{"formula": "Pd13Ni2 intermetallic", "sg": "P-1, triclinic", "xc": "v2-sregTM", "net magnetic moment per formula unit [μB]": 6.61}
{"formula": "Cr2FeAl", "sg": "Pmmm", "xc": "mTASK", "remark": "doubtful; another spin order may be lower", "total spin moment [μB/formula unit]": 2.17}
{"formula": "Li2GaAlTe4 (lithium gallium aluminum telluride)", "sg": "I-4, tetragonal", "xc": "r2SCAN+rVV10", "total spin moment [μB per formula unit]": 0.00}
{"formula": "AlB2-type UB2", "xc": "LDA", "net moment [μB/formula unit]": 0.00}
{"formula": "VAu3", "sg": "Pm-3m", "xc": "MS1", "remark": "other calculations of this phase find no net moment", "total spin moment per formula unit [μB]": 3.01}
{"formula": "Ba2SrO(O2)2", "sg": "I4/mmm, tetragonal", "xc": "r2SCAN", "magnetic moment [μB per formula unit]": 0.00}
{"formula": "Fe2MnPt2Ni intermetallic", "sg": "P4mm, tetragonal", "xc": "r2SCAN", "remark": "not the ground state", "magnetic moment per formula unit [μB]": 11.68}
{"formula": "Co3NiSi4", "sg": "Pm", "xc": "r2SCAN", "remark": "the magnetic order is undecided", "magnetic moment per formula unit [μB]": 0.00}
{"formula": "ErAgTe2 (erbium silver telluride)", "sg": "P-421m, tetragonal", "xc": "PBEsol", "remark": "other calculations of this phase find no net moment", "total magnetic moment per formula unit [μB]": 2.77}
{"formula": "FeTa2S4 (iron tantalum sulfide)", "sg": "P-3m1, trigonal", "xc": "r2SCAN+rVV10", "total spin moment per formula unit [μB]": 0.00}
{"formula": "PbAl2O4", "sg": "Cm", "xc": "r2SCAN", "net magnetic moment [μB/formula unit]": 0.00}
{"formula": "TbSeO3Cl", "sg": "Pnma", "xc": "HSE06", "remark": "other calculations of this phase find no net moment", "magnetic moment [μB per formula unit]": 6.0}
{"formula": "CdSiAsP", "sg": "I212121, orthorhombic", "xc": "r2SCAN+rVV10", "magnetic moment [μB/formula unit]": 0.00}
{"formula": "Li3Cu intermetallic", "sg": "R-3m, rhombohedral", "xc": "r2SCAN", "total spin moment [μB per formula unit]": 0.00}
{"formula": "Fe3Ag5CoNi intermetallic", "sg": "Pm, monoclinic", "xc": "PBEsol", "remark": "another spin order may be lower", "magnetic moment [μB/formula unit]": 10.70}
{"formula": "Zn2P2O7", "sg": "C2/c, monoclinic", "xc": "r2SCAN+rVV10", "magnetic moment [μB/formula unit]": 0.00}
{"formula": "AuCu3-type YPt3", "xc": "BEEF-vdW", "total magnetic moment [μB/formula unit]": 0.00}
{"formula": "MgPt3Al4", "sg": "R-3m", "xc": "r2SCAN", "net moment [μB per formula unit]": 0.00}
{"formula": "Sr2ZrSe4", "sg": "Cm", "xc": "r2SCAN", "magnetic moment per formula unit [μB]": 0.00}
{"formula": "CaLa3Co3C3", "sg": "Amm2", "xc": "r2SCAN", "total magnetic moment [μB/formula unit]": 0.00}
{"formula": "Ir6Pt2B8Br3", "sg": "P-1", "xc": "r2SCAN", "magnetic moment per formula unit [μB]": 0.00}
{"formula": "V2CoNiSiGe", "sg": "I212121, orthorhombic", "xc": "r2SCAN", "remark": "another spin order may be lower", "magnetic moment [μB per formula unit]": 1.00}
{"formula": "TiCrSi (titanium chromium silicide)", "sg": "Pnma, orthorhombic", "xc": "r2SCAN", "magnetic moment [μB per formula unit]": 0.00}
{"formula": "K4OsO4", "sg": "C2/m", "xc": "r2SCAN", "total magnetic moment [μB per formula unit]": 0.00}
{"formula": "RbSbO3", "sg": "Fd-3m, cubic", "xc": "r2SCAN", "net moment per formula unit [μB]": 0.00}
{"formula": "BiInSe3 (bismuth indium selenide)", "sg": "R-3m, rhombohedral", "xc": "optB86b-vdW", "net magnetic moment per formula unit [μB]": 0.00}
{"formula": "TiGe3 (titanium germanide)", "sg": "Pmma, orthorhombic", "xc": "r2SCAN", "net magnetic moment per formula unit [μB]": 0.00}
{"formula": "Li4AgI5 (lithium silver iodide)", "sg": "Pna21, orthorhombic", "xc": "r2SCAN+rVV10", "total spin moment [μB per formula unit]": 0.00}
{"formula": "Cu2ZnI4 (copper zinc iodide)", "sg": "I-42m, tetragonal", "xc": "r2SCAN", "net magnetic moment per formula unit [μB]": 0.00}
{"formula": "MgTiAs2O6", "sg": "P3m1", "xc": "r2SCAN", "magnetic moment [μB per formula unit]": 0.00}
{"formula": "V5Se8 (vanadium selenide)", "sg": "C2/m, monoclinic", "xc": "r2SCAN+rVV10", "magnetic moment [μB/formula unit]": 9.00}
{"formula": "NbTiFe intermetallic", "sg": "Imma, orthorhombic", "xc": "PBEsol", "total spin moment [μB/formula unit]": 0.42}